First-principles data

We ran r2SCAN+rVV10 on CsPbBiS3 (P2_1/m, #11) and found that its computed direct gap E_g,dir with spin-orbit coupling included is 1.29 eV.

When KHg2AlSe4 (I222, #23) is calculated with r2SCAN+rVV10, the computed direct gap E_g,dir with spin-orbit coupling included is 1.56 eV.